PET-OMat-S (machine-learned potential) predicts that InNi$_{2}$TiZrSb [#43] has a unit cell volume of 885.8 Å³ and a number of atoms in the cell of 48.